r²SCAN+U, scaled to measurement gives Mg2CdSe3 (space group Cc) an Eem(Mn²⁺) from r²SCAN+U of 2.31 eV.

r²SCAN+U, scaled to measurement predicts that SrTa2O6 (strontium metatantalate) (space group P-31m) (ion: Mn2+, site: Sr) has an Eem(Mn²⁺) from r²SCAN+U of 2.57 eV.

r²SCAN+U, scaled to measurement predicts that double perovskite barium magnesium tungstate has an Eem(Mn²⁺) from r²SCAN+U of 1.66 eV.

r²SCAN+U, scaled to measurement gives forsterite (magnesium orthosilicate) (space group Pnma) (ion: Mn2+) an Eem(Mn²⁺) from r²SCAN+U of 1.89 eV.